[r2SCAN+rVV10 with independent particles and HSE06's gap, at 589 nm] Mg3Te2I2 (P-3m1): birefringence Δn at 589 nm for a photon energy below the direct gap = 0.056, refractive index n at 589 nm (below the direct band gap) = 2.59